| Formula | Symmetry | Method | Remark | Energy relative to the ordered F4̄3m structure [meV per atom] |
|---|---|---|---|---|
| SnSiO4 | R3m | DFT (PBEsol) | doubtful: two programs disagree under PBEsol | -21.47 |